Computed values

1. Sr2Au2Bi in Immm: r2SCAN+rVV10 electronic density of states at the Fermi level N(EF) 0.38 per eV per atom